First-principles data

Task: estimate the r²SCAN result for orthorhombic BaPb₃Se₄ (space group Cmmm).
Answer: unit cell volume (16 atoms) 500.2 Å³